Simulation summary

## FeCoRh2 [P4/mmm]
r2SCAN with spin–orbit coupling results
orbital moments (spins along c, Co): 0.070 μB
orbital moments (spins along a, Co): 0.075 μB

## Sc3SiTe2 [C2/m], (010) surface plane, 12.0 Å thick
HSE06 results
computed band gap: 0.0 eV

## Ta6W5Al [C2/m], neutral V_Ta center (next to 2 Al, 6 Ta and 6 W), supercell of 24 atoms
r2SCAN+SOC results
density of states within about 0.4 eV of the Fermi level: 0.727 states/eV per atom

## Ga2SeS [Pmn21], two-dimensional structure, number of layers: 2
r2SCAN+D3(BJ) results
computed band gap: 2.2 eV

## TeSe [P1], electrons as charge carriers
r2SCAN with spin–orbit coupling results
remark: The undoped crystal's own electrons and holes change the coefficient by 10 μV/K or more up to 10¹⁸ per cm³ at 600 K and up to 10¹⁹ at 900 K, and the second set's often at heavier doping and lower temperature too. Those values hang on the gap, and on giving electrons and holes the same relaxation time. r2SCAN usually makes a gap too narrow. HSE06 gives these bands a gap of 0.86 eV
Seebeck coefficient at 300 K (doping 1e+18 per cm³): -313 μV/K
Seebeck coefficient at 300 K (doping 1e+19 per cm³): -148 μV/K
Seebeck coefficient at 300 K (doping 1e+20 per cm³): -74 μV/K
Seebeck coefficient at 300 K (doping 1e+21 per cm³): -52 μV/K

## NaPdO6Br [P312]
LDA results
elastic constant C33: 58.40 GPa
elastic constant C44: 22.84 GPa
Poisson's ratio (Hill average): 0.275
longitudinal speed of sound in a polycrystal: 5.167 km/s
transverse speed of sound in a polycrystal: 2.878 km/s
elastic Debye temperature: 420.5 K

## Fe9Ga7O24 [P1]
r2SCAN+U results
density: 5.43 g/cm³
energy above competing phases: 18 meV/atom

## P63mc CdBr2(0001) [4H polytype] with a F-43m ZnSe(111)A overlayer
r2SCAN+rVV10 results
work of separation: 0.280 J/m²
shortest distance across: 3.13 Å
interface dipole: 0.465 eV